First-principles data

When YScCuGa (F4̄3m) is calculated with DFT (r2SCAN), the plasma energy ħω_p is 3.30 eV, the Fermi-surface rms average of v_F is 3.80 ×10⁵ m/s and the product of resistivity and mean free path is 17.8 ×10⁻¹⁶ Ω m².